| Compound | Space group | Functional | Result |
|---|---|---|---|
| rhombohedral K3Mn2O8 | R-3m, rhombohedral | r2SCAN+U | 3d-projected local density of states at the Fermi level per eV per manganese atom 0.76; 2p-projected local density of states at the Fermi level per eV per oxygen atom 0.28 |
| Rh2ZrGa | Fm-3m | r2SCAN meta-GGA | 4d-projected local density of states at the Fermi level per eV per rhodium atom 0.94; 4d-projected local density of states at the Fermi level per eV per zirconium atom 0.47; 4s-projected local density of states at the Fermi level per eV per gallium atom 0.022; 4p-projected local density of states at the Fermi level per eV per gallium atom 0.51 |
| tetragonal U5Re3C8 | P4/mbm, tetragonal | r2SCAN meta-GGA | 6d-projected local density of states at the Fermi level per eV per uranium atom 0.17; 5f-projected local density of states at the Fermi level per eV per uranium atom 1.31; 5d-projected local density of states at the Fermi level per eV per rhenium atom 0.42; 2p-projected local density of states at the Fermi level per eV per carbon atom 0.089 |
| hexagonal La3Pd2PtIn3 | P-62m, hexagonal | r2SCAN meta-GGA | 5d-projected local density of states at the Fermi level per eV per lanthanum atom 1.08; 4f-projected local density of states at the Fermi level per eV per lanthanum atom 0.16; 4d-projected local density of states at the Fermi level per eV per palladium atom 0.17; 5d-projected local density of states at the Fermi level per eV per platinum atom 0.37; 5s-projected local density of states at the Fermi level per eV per indium atom 0.037; 5p-projected local density of states at the Fermi level per eV per indium atom 0.98 |
| tetragonal Pr5Sn3 | I4/mcm, tetragonal | r2SCAN meta-GGA | 5d-projected local density of states at the Fermi level per eV per praseodymium atom 1.06; 5s-projected local density of states at the Fermi level per eV per tin atom 0.015; 5p-projected local density of states at the Fermi level per eV per tin atom 0.15 |
| MgHfCoPt | F-43m | r2SCAN meta-GGA | 5d-projected local density of states at the Fermi level per eV per hafnium atom 0.48; 3d-projected local density of states at the Fermi level per eV per cobalt atom 0.18; 5d-projected local density of states at the Fermi level per eV per platinum atom 0.13 |
| Sc2Fe5GeB2 | P4/mbm | r2SCAN meta-GGA | 3d-projected local density of states at the Fermi level per eV per scandium atom 0.20; 3d-projected local density of states at the Fermi level per eV per iron atom 0.69; 4s-projected local density of states at the Fermi level per eV per germanium atom 0.036; 4p-projected local density of states at the Fermi level per eV per germanium atom 0.16; 2p-projected local density of states at the Fermi level per eV per boron atom 0.15 |
| tetragonal La3Au2Zn | P4/mmm, tetragonal | r2SCAN meta-GGA | 5d-projected local density of states at the Fermi level per eV per lanthanum atom 1.04; 4f-projected local density of states at the Fermi level per eV per lanthanum atom 0.12; 5d-projected local density of states at the Fermi level per eV per gold atom 0.077; 3d-projected local density of states at the Fermi level per eV per zinc atom 0.022 |